Al1 Mn1 Si1 (I4mm, no. 107), holes in the valence band | HSE06+SOC | Seebeck coefficient at 600 K and a carrier concentration of 1e+18 cm⁻³ 736 μV/K | Seebeck coefficient at 600 K and a carrier concentration of 1e+19 cm⁻³ 538 μV/K | Seebeck coefficient at 600 K and a carrier concentration of 1e+20 cm⁻³ 341 μV/K | Seebeck coefficient at 600 K and a carrier concentration of 1e+21 cm⁻³ 162 μV/K
Cs2LiAl3F12 (R-3m), holes | r²SCAN+SOC (remark: The holes are so heavy that they may hop rather than move in bands, which the calculation assumes) | Seebeck coefficient at 600 K and a carrier concentration of 1e+18 cm⁻³ 892 μV/K | Seebeck coefficient at 600 K and a carrier concentration of 1e+19 cm⁻³ 694 μV/K | Seebeck coefficient at 600 K and a carrier concentration of 1e+20 cm⁻³ 496 μV/K | Seebeck coefficient at 600 K and a carrier concentration of 1e+21 cm⁻³ 298 μV/K
Al2SnS4 (Cccm), holes | r²SCAN+SOC | Seebeck coefficient at 600 K and a carrier concentration of 1e+18 cm⁻³ 563 μV/K | Seebeck coefficient at 600 K and a carrier concentration of 1e+19 cm⁻³ 369 μV/K | Seebeck coefficient at 600 K and a carrier concentration of 1e+20 cm⁻³ 204 μV/K | Seebeck coefficient at 600 K and a carrier concentration of 1e+21 cm⁻³ 75 μV/K
Cu2CdSiSe4 (Pmn21), electrons | HSE06+SOC | Seebeck coefficient at 600 K and a carrier concentration of 1e+18 cm⁻³ -338 μV/K | Seebeck coefficient at 600 K and a carrier concentration of 1e+19 cm⁻³ -158 μV/K | Seebeck coefficient at 600 K and a carrier concentration of 1e+20 cm⁻³ -50 μV/K
Nb8 O14 Sr1 (Pbam, no. 55), electrons in the conduction band | r²SCAN+SOC (remark: The undoped crystal's own electrons and holes change the coefficient by 10 μV/K or more up to 10¹⁹ per cm³ at 600 K and up to 10²⁰ at 900 K, and the second set's often at heavier doping and lower temperature too. Those values hang on the gap, and on giving electrons and holes the same relaxation time. r2SCAN usually makes a gap too narrow. HSE06 gives these bands a gap of 0.92 eV) | Seebeck coefficient at 600 K and a carrier concentration of 1e+18 cm⁻³ -270 μV/K | Seebeck coefficient at 600 K and a carrier concentration of 1e+19 cm⁻³ -320 μV/K | Seebeck coefficient at 600 K and a carrier concentration of 1e+20 cm⁻³ -267 μV/K | Seebeck coefficient at 600 K and a carrier concentration of 1e+21 cm⁻³ -84 μV/K
Br3 In1 (C2/m, no. 12), holes in the valence band | r²SCAN+SOC | Seebeck coefficient at 600 K and a carrier concentration of 1e+18 cm⁻³ 789 μV/K | Seebeck coefficient at 600 K and a carrier concentration of 1e+19 cm⁻³ 591 μV/K | Seebeck coefficient at 600 K and a carrier concentration of 1e+20 cm⁻³ 393 μV/K | Seebeck coefficient at 600 K and a carrier concentration of 1e+21 cm⁻³ 198 μV/K
Cs2NaTbCl6 (Fm-3m), electrons | r²SCAN+SOC | Seebeck coefficient at 600 K and a carrier concentration of 1e+18 cm⁻³ -724 μV/K | Seebeck coefficient at 600 K and a carrier concentration of 1e+19 cm⁻³ -526 μV/K | Seebeck coefficient at 600 K and a carrier concentration of 1e+20 cm⁻³ -330 μV/K | Seebeck coefficient at 600 K and a carrier concentration of 1e+21 cm⁻³ -152 μV/K
Ag1 F6 Y1 Zn1 (P-31c, no. 163), holes in the valence band | r²SCAN+SOC (remark: The holes are so heavy that they may hop rather than move in bands, which the calculation assumes) | Seebeck coefficient at 600 K and a carrier concentration of 1e+18 cm⁻³ 853 μV/K | Seebeck coefficient at 600 K and a carrier concentration of 1e+19 cm⁻³ 654 μV/K | Seebeck coefficient at 600 K and a carrier concentration of 1e+20 cm⁻³ 456 μV/K | Seebeck coefficient at 600 K and a carrier concentration of 1e+21 cm⁻³ 256 μV/K
Li2 O3 Te1 (C2/c, no. 15), holes in the valence band | HSE06+SOC | Seebeck coefficient at 600 K and a carrier concentration of 1e+18 cm⁻³ 774 μV/K | Seebeck coefficient at 600 K and a carrier concentration of 1e+19 cm⁻³ 575 μV/K | Seebeck coefficient at 600 K and a carrier concentration of 1e+20 cm⁻³ 377 μV/K | Seebeck coefficient at 600 K and a carrier concentration of 1e+21 cm⁻³ 178 μV/K
Ag1 As3 Ge2 (Cc, no. 9), holes in the valence band | HSE06+SOC | Seebeck coefficient at 600 K and a carrier concentration of 1e+18 cm⁻³ 22 μV/K | Seebeck coefficient at 600 K and a carrier concentration of 1e+19 cm⁻³ 37 μV/K | Seebeck coefficient at 600 K and a carrier concentration of 1e+20 cm⁻³ 94 μV/K | Seebeck coefficient at 600 K and a carrier concentration of 1e+21 cm⁻³ 34 μV/K
ordered Mg0.5Cd0.5Te (Cm, no. 8), electrons in the conduction band | r²SCAN+SOC | Seebeck coefficient at 600 K and a carrier concentration of 1e+18 cm⁻³ -351 μV/K | Seebeck coefficient at 600 K and a carrier concentration of 1e+19 cm⁻³ -168 μV/K | Seebeck coefficient at 600 K and a carrier concentration of 1e+20 cm⁻³ -56 μV/K
Cu2 Ge1 S2 Se2 Zn1 (Fmm2, no. 42), electrons in the conduction band | r²SCAN+SOC (remark: The undoped crystal's own electrons and holes change the coefficient by 10 μV/K or more up to 10¹⁸ per cm³ at 600 K and up to 10¹⁹ at 900 K, and the second set's often at heavier doping and lower temperature too. Those values hang on the gap, and on giving electrons and holes the same relaxation time. r2SCAN usually makes a gap too narrow. HSE06 gives these bands a gap of 1.13 eV) | Seebeck coefficient at 600 K and a carrier concentration of 1e+18 cm⁻³ -334 μV/K | Seebeck coefficient at 600 K and a carrier concentration of 1e+19 cm⁻³ -224 μV/K | Seebeck coefficient at 600 K and a carrier concentration of 1e+20 cm⁻³ -119 μV/K
Na2 S5 (Pnma, no. 62), electrons in the conduction band | r²SCAN+SOC | Seebeck coefficient at 600 K and a carrier concentration of 1e+18 cm⁻³ -736 μV/K | Seebeck coefficient at 600 K and a carrier concentration of 1e+19 cm⁻³ -538 μV/K | Seebeck coefficient at 600 K and a carrier concentration of 1e+20 cm⁻³ -341 μV/K | Seebeck coefficient at 600 K and a carrier concentration of 1e+21 cm⁻³ -150 μV/K
Bi4Te3Se3 (Cm), holes | r²SCAN+SOC (remark: The undoped crystal's own electrons and holes change the coefficient by 10 μV/K or more up to 10¹⁸ per cm³ at 300 K, up to 10¹⁹ at 600 K and up to 10²⁰ at 900 K, and the second set's often at heavier doping and lower temperature too. Those values, of which some even have their sign reversed, hang on the gap, and on giving electrons and holes the same relaxation time. r2SCAN usually makes a gap too narrow. HSE06 gives these bands a gap of 0.21 eV) | Seebeck coefficient at 600 K and a carrier concentration of 1e+18 cm⁻³ 9 μV/K | Seebeck coefficient at 600 K and a carrier concentration of 1e+19 cm⁻³ 178 μV/K | Seebeck coefficient at 600 K and a carrier concentration of 1e+20 cm⁻³ 212 μV/K | Seebeck coefficient at 600 K and a carrier concentration of 1e+21 cm⁻³ 60 μV/K
Ba5Se4S (Immm), electrons | r²SCAN+SOC | Seebeck coefficient at 600 K and a carrier concentration of 1e+18 cm⁻³ -588 μV/K | Seebeck coefficient at 600 K and a carrier concentration of 1e+19 cm⁻³ -391 μV/K | Seebeck coefficient at 600 K and a carrier concentration of 1e+20 cm⁻³ -202 μV/K | Seebeck coefficient at 600 K and a carrier concentration of 1e+21 cm⁻³ -64 μV/K
ordered Cd0.25Zn0.75Se (P-4m2, no. 115), holes in the valence band | HSE06+SOC | Seebeck coefficient at 600 K and a carrier concentration of 1e+18 cm⁻³ 598 μV/K | Seebeck coefficient at 600 K and a carrier concentration of 1e+19 cm⁻³ 402 μV/K | Seebeck coefficient at 600 K and a carrier concentration of 1e+20 cm⁻³ 218 μV/K | Seebeck coefficient at 600 K and a carrier concentration of 1e+21 cm⁻³ 72 μV/K